According to r2SCAN+rVV10, orthorhombic K$_2$Pd$_3$Te$_4$ in Fmmm has an electron mass (along a) of 0.31 m_e, an electron mass (along c) of 0.39 m_e and an electron mass (along b) of 0.80 m_e.
At the r2SCAN+rVV10 level, tetragonal Cs$_2$CuBrCl$_6$ in I4/mmm shows an electron mass (in the ab plane) of 0.27 m_e.
According to r2SCAN+U, TlNiMo2O8 in P-3m1 has an electron mass (in the ab plane) of 14 m_e and an electron mass (along c) of 2.8 m_e.
At the r2SCAN meta-GGA level, monoclinic ordered TiPtGe$_{0.5}$Si$_{0.5}$ in Pm shows an electron mass (along [101]) of 0.60 m_e, an electron mass (along b) of 0.68 m_e and an electron mass (along [10−1]) of 0.69 m_e.
According to r2SCAN meta-GGA, monoclinic Li$_3$Y$_2$BiSe$_6$ in C2/m has an electron mass (at 5° from [101]) of 0.56 m_e, an electron mass (along b) of 0.67 m_e and an electron mass (at 3° from [10−1]) of 0.80 m_e.
At the r2SCAN+rVV10 level, monoclinic K$_2$LiCuCl$_6$ in P2$_1$/c shows an electron mass (at 5° from c) of 4.0 m_e, an electron mass (along b) of 11 m_e and an electron mass (at 5° from the normal to the bc plane) of 42 m_e.
According to r2SCAN meta-GGA, CaAl2Sb2O7 in R32 has an electron mass (in the ab plane) of 0.59 m_e.
At the r2SCAN+rVV10 level, orthorhombic C$_3$H$_5$N$_3$O$_5$Sr in Ima2 shows an electron mass (along c) of 3.0 m_e and an electron mass (along b) of 49 m_e.
According to r2SCAN+rVV10, triclinic (C$_4$N$_2$S$_6$F$_4$)(AsF$_6$)$_2$ in P$\bar{1}$ has an electron mass (at 24° from [011]) of 1.7 m_e and an electron mass (at 9° from [01−1]) of 5.8 m_e.
According to r2SCAN+rVV10, monoclinic C$_4$H$_6$N$_8$O$_8$ in P2$_1$ has an electron mass (along b) of 15 m_e and an electron mass (along a) of 40 m_e.
According to r2SCAN meta-GGA, Ac2TeSF2 in P-3m1 has an electron mass (in the ab plane) of 0.39 m_e and an electron mass (along c) of 0.38 m_e.
According to r2SCAN meta-GGA, orthorhombic SrYAuS$_3$ in Cmcm has an electron mass (along a) of 0.48 m_e, an electron mass (along b) of 0.80 m_e and an electron mass (along c) of 0.80 m_e.
At the r2SCAN meta-GGA level, orthorhombic CsTlSbF$_5$ in Cmcm shows an electron mass (along b) of 0.54 m_e, an electron mass (along a) of 0.87 m_e and an electron mass (along c) of 2.1 m_e.
According to r2SCAN+rVV10, monoclinic C$_8$H$_4$N$_{16}$O$_2$ in P2$_1$/c has an electron mass (along b) of 13 m_e and an electron mass (along c) of 48 m_e.
At the r2SCAN+rVV10 level, Rb2Pr2PaSe6 in C2/m shows an electron mass (at 12° from the normal to the bc plane) of 1.3 m_e, an electron mass (along b) of 1.5 m_e and an electron mass (at 12° from c) of 2.0 m_e.
According to r2SCAN meta-GGA, monoclinic Ca$_3$ThZr$_2$N$_6$ in C2/m has an electron mass (along [101]) of 0.32 m_e, an electron mass (along b) of 0.35 m_e and an electron mass (at 2° from [10−1]) of 0.61 m_e.
According to r2SCAN meta-GGA, orthorhombic BeInF$_3$ in Pnma has an electron mass (along a) of 0.41 m_e, an electron mass (along c) of 0.43 m_e and an electron mass (along b) of 1.4 m_e.
At the r2SCAN+rVV10 level, C5H12N2S in C2/c shows an electron mass (at 19° from [10−1]) of 2.2 m_e, an electron mass (at 19° from [101]) of 3.2 m_e and an electron mass (along b) of 10 m_e.
According to r2SCAN meta-GGA, monoclinic Ca$_2$ZnP$_2$ in P2$_1$/c has an electron mass (along b) of 0.73 m_e, an electron mass (at 14° from [10−1]) of 0.78 m_e and an electron mass (at 24° from the normal to the ab plane) of 1.7 m_e.
At the r2SCAN meta-GGA level, monoclinic ordered AgAlTe$_{0.5}$S$_{1.5}$ in C2 shows an electron mass (at 30° from the normal to the bc plane) of 0.22 m_e, an electron mass (at 30° from c) of 0.25 m_e and an electron mass (along b) of 0.26 m_e.
According to r2SCAN meta-GGA, triclinic ytterbium selenite fluoride (Yb(SeO$_3$)F) in P$\bar{1}$ has an electron mass (at 18° from [1−10]) of 18 m_e, an electron mass (at 20° from [110]) of 20 m_e and an electron mass (at 20° from the normal to the ab plane) of 26 m_e.
According to r2SCAN+rVV10, trigonal PbHfCl$_6$ in P$\bar{3}$1c has an electron mass (in the ab plane) of 9.8 m_e and an electron mass (along c) of 16 m_e.
According to r2SCAN+rVV10, Y2In3PuTe6 in C2/m has an electron mass (at 8° from the normal to the bc plane) of 8.1 m_e, an electron mass (along b) of 11 m_e and an electron mass (at 8° from c) of 20 m_e.
At the r2SCAN meta-GGA level, BaGaPO in P3m1 shows an electron mass (in the ab plane) of 0.23 m_e and an electron mass (along c) of 0.83 m_e.
At the r2SCAN+rVV10 level, C14H17NO in P-1 shows an electron mass (at 13° from a) of 4.7 m_e, an electron mass (at 8° from [1−1−1]) of 6.7 m_e and an electron mass (at 9° from [01−1]) of 13 m_e.
According to r2SCAN meta-GGA, orthorhombic Mg$_2$BiH in Pnma has an electron mass (along b) of 0.23 m_e, an electron mass (along a) of 0.42 m_e and an electron mass (along c) of 0.44 m_e.
At the r2SCAN meta-GGA level, tetragonal LiEuPS$_4$ in I4$_1$/acd shows an electron mass (in the ab plane) of 1.5 m_e and an electron mass (along c) of 4.2 m_e.
According to r2SCAN+U, Ba3UZr2O9 in P-3m1 has an electron mass (in the ab plane) of 0.69 m_e and an electron mass (along c) of 0.96 m_e.
According to r2SCAN meta-GGA, β-thorium orthosilicate has an electron mass (at 11° from c) of 6.7 m_e, an electron mass (at 11° from the normal to the bc plane) of 7.4 m_e and an electron mass (along b) of 10 m_e.
According to r2SCAN+rVV10, rhombohedral NaSr$_2$InBr$_6$ in R3 has an electron mass (in the ab plane) of 0.93 m_e and an electron mass (along c) of 1.2 m_e.
At the r2SCAN+rVV10 level, orthorhombic C$_8$H$_5$KO$_4$ in Pca2$_1$ shows an electron mass (along a) of 2.5 m_e and an electron mass (along c) of 7.8 m_e.
At the r2SCAN+rVV10 level, triclinic CsPdHBr$_6$ in P$\bar{1}$ shows an electron mass (at 3° from c) of 0.24 m_e, an electron mass (at 21° from the normal to the bc plane) of 1.4 m_e and an electron mass (at 9° from [1−10]) of 3.2 m_e.